First-principles data

CdB (R-3m) by rev-vdW-DF2 (remark: doubtful: it relaxed to a cell whose proportions differ from the given one's by over 8%) -> unit cell volume (hexagonal axes, Z = 6) 170.0 Å³, volume per atom 14.17 Å³
HoFeO3 (Pnma) by HSE06+D3 -> unit cell volume 217.4 Å³, number of formula units Z 4, volume per atom 10.87 Å³
Ga4N3Sb (P3m1) by DFT-r2SCAN -> unit cell volume (Z = 1) 125.1 Å³
WSb2O6 (C2/m) by r2SCAN+rVV10 -> unit cell volume (Z = 4) 502.2 Å³